Computed values

When interstitial He in Rh2As [Pnma] is calculated with r²SCAN, the binding energy of a single interstitial He atom is -3.25 eV, the volume occupied by a single inserted He atom is 13.9 Å3 and the Δμ_tot of the cell upon incorporation of a single He atom is 0.00 μ_B.